Computed values

Calculations on Zn2TeS in P-4m2 with LDA yield a cell volume of 89.49 Å³ and a number of atoms in the cell of 4. Calculations on In$_3$Ga$_3$NSb$_5$ in Cm with PET-OMAD-S (machine-learned potential) yield a cell volume (24 atoms) of 662.5 Å³. With PET-OMat-S (machine-learned potential), we obtain for RhRu$_5$ in Cmmm a cell volume (12 atoms) of 166.1 Å³. Calculations on TiPdSi$_2$ in P2$_1$/m with PET-OMat-S (machine-learned potential) yield a cell volume (8 atoms) of 121.2 Å³. With r2SCAN, we obtain for CaSrPt2O6 in P-6m2 a cell volume (10 atoms) of 136.9 Å³. Calculations on Ga4Si in F-43m with r2SCAN+rVV10 yield a cell volume of 747.4 Å³ and a number of atoms in the cell of 20. Calculations on LiPtAl in F-43m with r2SCAN yield a cell volume of 199.6 Å³ and a number of atoms in the cell of 12. With PET-OMat-S+D3(BJ) (machine-learned potential), we obtain for AsPTe$_3$ in Cm a cell volume (20 atoms) of 529.2 Å³. With PBEsol, we obtain for CoH in Fm-3m a cell volume of 48.72 Å³ and a number of atoms in the cell of 8. With PBEsol, we obtain for Cd$_4$Bi$_2$O in I4/mmm a cell volume of 322.6 Å³ and a number of atoms in the cell of 14. With BLYP, we obtain for YNi$_2$Ga in R-3m a cell volume (hexagonal axes, Z = 3) of 211.2 Å³. Calculations on NaScAg$_2$AsP in P321 with PBE yield a cell volume of 346.3 Å³ and a number of formula units Z of 3. With r2SCAN+rVV10, we obtain for beryllium telluride in P6$_3$mc a cell volume of 179.1 Å³ and a number of formula units Z of 4. With HSE06, we obtain for KAsS$_3$ in Immm a cell volume of 587.7 Å³, a number of atoms in the cell of 20 and a volume per atom of 29.38 Å³. With r2SCAN+rVV10, we obtain for Mn5Co in Amm2 a cell volume of 122.6 Å³ and a number of atoms in the cell of 12. With r2SCAN+D3(BJ), we obtain for Sc$_3$B$_5$N$_8$ in P3m1 a cell volume of 159.8 Å³ and a number of formula units Z of 1. Calculations on strontium nickelate in P6$_3$cm with r2SCAN+U yield a cell volume of 361.2 Å³ and a number of formula units Z of 6. With r2SCAN+rVV10, we obtain for Ag2HgGeTe2S2 in Fmm2 a cell volume of 866.9 Å³ and a number of formula units Z of 4. Calculations on Fe$_4$Co$_3$ in I4/mmm with EAM (force field) yield a cell volume (14 atoms) of 159.8 Å³. Calculations on K$_3$AcSb$_2$O$_6$ in P-3m1 with r2SCAN yield a cell volume of 249.4 Å³ and a number of atoms in the cell of 12. Calculations on Cs2TlAgBr6 in Fm-3m with r2SCAN+rVV10 yield a cell volume (40 atoms) of 1348 Å³. With r2SCAN, we obtain for YCuO$_3$ in P6$_3$cm a cell volume of 365.4 Å³ and a number of formula units Z of 6. With r2SCAN, we obtain for SrScCuTe3 in Cmcm a cell volume of 675.3 Å³, a number of formula units Z of 4 and a volume per atom of 28.14 Å³. With WC, we obtain for HfPtZn$_2$ in F-43m a cell volume (16 atoms) of 248.6 Å³. With r2SCAN+rVV10, we obtain for Cs$_2$ReBr$_2$Cl$_4$ in I4/mmm a cell volume (Z = 2) of 552.6 Å³. Calculations on Ne in P63/mmc with HSE06+D3 (remark: doubtful: two programs disagree under rVV10) yield a cell volume of 36.68 Å³ and a number of atoms in the cell of 2. With PET-OMAD-S (machine-learned potential), we obtain for PdAl4Si in R-3m a cell volume (hexagonal axes, Z = 3) of 310.7 Å³ and a volume per atom of 17.26 Å³. Calculations on CoBiTe in Pmn2$_1$ with HSE06 yield a cell volume of 131.9 Å³ and a number of formula units Z of 2. Calculations on sodium indate in R-3m with LDA yield a cell volume (hexagonal axes, Z = 3) of 179.8 Å³ and a volume per atom of 14.98 Å³. With rVV10, we obtain for Al$_2$NI in P-6m2 a cell volume of 173.0 Å³, a number of atoms in the cell of 8 and a volume per atom of 21.62 Å³. Calculations on Cs$_2$RbNbSe$_3$Te in Cm with LDA yield a cell volume (Z = 2) of 581.0 Å³. With PBEsol, we obtain for Zn$_2$CdSe$_3$ in Cmc2$_1$ a cell volume (Z = 4) of 578.8 Å³ and a volume per atom of 24.11 Å³.